Calculated properties

rhombohedral Ca<sub>3</sub>GeN<sub>3</sub> (R-3, No. 148) was studied in HSE06+SOC, where its undoped conductivity over relaxation time (a, 900 K) equals 0.0036 ×10¹⁸ per Ω m s and its undoped conductivity over relaxation time (c, 900 K) equals 0.0044 ×10¹⁸ per Ω m s.

Within DFT-r2SCAN, orthorhombic ScYS (Pmmn, No. 59) is found to have a mean Bader charge (Y) of 0.74 e, a mean Bader charge (Sc) of 1.12 e and a mean Bader charge (S) of -1.86 e.

orthorhombic PtBa<sub>2</sub>O<sub>4</sub> (Pbam, No. 55) was studied in DFT-HSE06, where its volume equals 16 Å³ per atom.

The (001) facet of tetragonal V<sub>2</sub>O<sub>5</sub>P (terminated by half a layer of V over 2 O) was studied in DFT-r2SCAN, where its outer atoms move out from slab middle (V) equals -0.51 Å.

Within DFT-r2SCAN, rhombohedral Rh<sub>3</sub>NiSc<sub>2</sub> (R-3m, No. 166) is found to have a mean interband ε2 from 800 to 2500 nm of 59.

Within DFT-r2SCAN, Ba3MgSi2 (Ibam) is found to have a mean Bader basin volume (Ba) of 32.9 Å³, a mean Bader basin volume (Mg) of 8.7 Å³ and a mean Bader basin volume (Si) of 50.6 Å³.

Within r2SCAN+SOC, monoclinic Ag<sub>5</sub>NaF<sub>6</sub> (C2/m, No. 12) is found to have a valence spin splitting of 0.00 meV, a valence spin splitting coefficient α of 0.00 eV Å, a conduction spin splitting of 0.00 meV and a conduction spin splitting coefficient α of 0.00 eV Å.

monoclinic BiSc<sub>6</sub>Sb<sub>2</sub>Te<sub>3</sub> (C2/m, No. 12) was studied in r2SCAN+rVV10, where its absorption of a small sphere in water (400 to 700 nm) equals 13 μm²/μm³ and its absorption of a small sphere in water (700 to 1350 nm) equals 11 μm²/μm³.

Mn5Si3 (I4/mcm) was studied in DFT-r2SCAN, where its states at the Fermi level per eV per atom of its element (Mn 3d) equals 0.58 and its states at the Fermi level per eV per atom of its element (Si 3p) equals 0.16.

hexagonal SnPd (P6<sub>3</sub>/mmc, No. 194) (fixed AuSn cell) was studied in DFT (LDA), where its calculated band gap equals 0.0 eV. When unstrained SnPd (B31, Pnma) is measured, the band gap is 0 eV (a metal, no gap).

Within r2SCAN+SOC, monoclinic VRb<sub>3</sub>F<sub>6</sub> (C2/m, No. 12) is found to have an orbital moments (spins along b, V) of -0.038 μB and an orbital moments (spins along [302], V) of -0.039 μB.

MgIn4Ga (C2/m) was studied in DFT-r2SCAN, where its states at the Fermi level equals 0.39 per eV per atom.

tetragonal SnIn (P4/mmm, No. 123) was studied in DFT-r2SCAN, where its mean Bader basin volume (In) equals 25.9 Å³ and its mean Bader basin volume (Sn) equals 28.2 Å³.

Cs2Y2PuS6 (C2/m) was studied in r2SCAN+rVV10, where its electrons per atom (filled shells, Cs 5p) equals 6.0, its band centre from the valence band top (filled shells, Cs 5p) equals -8.00 eV, its electrons per atom (filled shells, Y 4d) equals 1.7, its electrons per atom (filled shells, Pu 6d) equals 2.4, its electrons per atom (filled shells, Pu 5f) equals 5.0 and its band centre from the valence band top (filled shells, Pu 5f) equals -1.17 eV.

Within DFT-r2SCAN, monoclinic RhCu<sub>3</sub>K<sub>2</sub>F<sub>12</sub> (C2, No. 5) is found to have a hole mass (at 7° from c) of 20 m_e.

orthorhombic MoTi<sub>2</sub> (Pnma, No. 62) was studied in DFT-r2SCAN, where its field gradient Vzz (Mo) equals 7.01 ×10²¹ V/m², its field gradient's asymmetry (Mo) equals 0.15, its quadrupole coupling size (Mo) equals 3.73 MHz and its highest NQR line (Mo) equals 1.11 MHz.

monoclinic Pt<sub>5</sub>Co (C2/m, No. 12) (external pressure of 16 GPa) was studied in DFT-HSE06, where its calculated band gap equals 0.0 eV.

Within r2SCAN+rVV10, the (101) facet of tetragonal Mg<sub>2</sub>BaSb<sub>2</sub> (I4/mmm, No. 139) (terminated by Sb over Mg, from the bulk band edges) is found to have a surface electron affinity of 4.1 eV.

hexagonal GaHg<sub>3</sub>AsSCl<sub>4</sub> (P6<sub>3</sub>mc, No. 186) was studied in r2SCAN+rVV10, where its band centre from the valence band top (filled shells, As 4s) equals -9.45 eV, its electrons per atom (filled shells, As 4p) equals 3.7, its band centre from the valence band top (filled shells, As 4p) equals -1.45 eV, its electrons per atom (filled shells, S 3p) equals 4.8, its band centre from the valence band top (filled shells, S 3p) equals -2.39 eV and its electrons per atom (filled shells, Cl 3p) equals 5.5.

LaPd2H3 (Cc) was studied in DFT-r2SCAN, where its nearest neighbours (Pd–H) equals 1.77 Å and its nearest neighbours (La–H) equals 2.63 Å.

rhombohedral Zn<sub>8</sub>AuCa<sub>3</sub> (R3m, No. 160) was studied in DFT-r2SCAN, where its states at Fermi level with spin-orbit coupling equals 0.37 per eV per atom.

tetragonal AlMo<sub>2</sub>V (P4<sub>2</sub>/mmc, No. 131) was studied in DFT-r2SCAN, where its electrons per atom (filled shells, V 3d) equals 3.9, its band centre from the Fermi level (filled shells, V 3d) equals -1.33 eV, its electrons per atom (filled shells, Mo 4d) equals 5.3, its band centre from the Fermi level (filled shells, Mo 4d) equals -2.30 eV, its electrons per atom (filled shells, Al 3p) equals 2.3 and its band centre from the Fermi level (filled shells, Al 3p) equals -2.76 eV.

monoclinic Rh<sub>6</sub>La<sub>2</sub>Sb (C2/m, No. 12) was studied in DFT-r2SCAN, where its field gradient Vzz (La) equals 3.25 ×10²¹ V/m², its field gradient's asymmetry (La) equals 0.75, its quadrupole coupling size (La) equals 16.2 MHz, its highest NQR line (La) equals 3.26 MHz, its field gradient Vzz (Sb) equals -7.78 ×10²¹ V/m² and its field gradient's asymmetry (Sb) equals 0.17.

Within DFT-HSE06, rhombohedral AgTl<sub>3</sub>Cs<sub>2</sub>F<sub>12</sub> (R-3m, No. 166) is found to have a calculated band gap of 2.5 eV.